Computed values

* K$_4$U$_5$O$_{15}$(TeO$_3$)$_2$ in P$\bar{1}$: r²SCAN enthalpy of formation -2.74 eV per atom
* C14H20N2S2 in P21/c: r²SCAN+rVV10 number of 2p electrons per carbon atom in filled states 2.9, centroid of the occupied C 2p PDOS (E$_{VBM}$ = 0) -4.67 eV, number of 1s electrons per hydrogen atom in filled states 0.7, centroid of the occupied H 1s PDOS (E$_{VBM}$ = 0) -4.94 eV, number of 2p electrons per nitrogen atom in filled states 3.5, centroid of the occupied N 2p PDOS (E$_{VBM}$ = 0) -3.72 eV